Calculated properties

double perovskite Ba2Co4Gd2O11; DFT (r2SCAN); net moment per formula unit 4.36 μB
CuO2Tl3 [P2_1/c]; r²SCAN+U; net moment per formula unit 0.00 μB
O4PSb [P2_1/m]; vdW-DF-cx; net moment per formula unit 0.00 μB
GeMn2Se4 [I-4]; r²SCAN+rVV10; net moment per formula unit 0.00 μB
CoO3Zr [R-3]; DFT (r2SCAN) (remark: another spin order may be lower); net moment per formula unit 3.0 μB
Ag2GaSc [Fm-3m]; r²SCAN+rVV10; net moment per formula unit 0.00 μB
LuBO3 [P63/m]; DFT (r2SCAN); net moment per formula unit 0.00 μB
α-B3BiO6 [C2]; DFT (r2SCAN); net moment per formula unit 0.00 μB
FeCoNi3 [Cmcm]; DFT (r2SCAN); net moment per formula unit 6.93 μB
CdCu2Se2SiTe2 [C2]; r²SCAN+rVV10; net moment per formula unit 0.00 μB
Mg8N16Sn7Ti [R-3m]; DFT (r2SCAN); net moment per formula unit 0.00 μB
I3Re [Pmmn]; r²SCAN+rVV10 (remark: the magnetic order is undecided); net moment per formula unit 1.0 μB
Cu2S6SiZn3 [C2]; hybrid DFT (HSE06); net moment per formula unit 0.00 μB
RaSe3V [Cmc2_1]; DFT (r2SCAN); net moment per formula unit 1.0 μB
Cd3Te3O8Cl2 [P21212]; r²SCAN+D4; net moment per formula unit 0.00 μB
N8Ti7W [Fm-3m]; DFT (r2SCAN); net moment per formula unit 0.00 μB